DFT results

GdBi2O4Cl (space group No. 123) was studied in r²SCAN, where its Gd root mean square displacement (1D RMSD) at 298 K equals 0.076 Å, its Bi root mean square displacement (1D RMSD) at 298 K equals 0.076 Å, its O root mean square displacement (1D RMSD) at 298 K equals 0.085 Å and its Cl root mean square displacement (1D RMSD) at 298 K equals 0.135 Å.
Within r²SCAN, beta-Y2NCl3 is found to have an Y root mean square displacement (1D RMSD) at 298 K of 0.093 Å, a N root mean square displacement (1D RMSD) at 298 K of 0.096 Å and a Cl root mean square displacement (1D RMSD) at 298 K of 0.111 Å.
Within r²SCAN, KErO2 (space group No. 166) is found to have a K root mean square displacement (1D RMSD) at 298 K of 0.104 Å, an Er root mean square displacement (1D RMSD) at 298 K of 0.064 Å and an O root mean square displacement (1D RMSD) at 298 K of 0.077 Å.
ScZn2 (space group No. 194) was studied in r²SCAN, where its Sc root mean square displacement (1D RMSD) at 298 K equals 0.089 Å and its Zn root mean square displacement (1D RMSD) at 298 K equals 0.087 Å.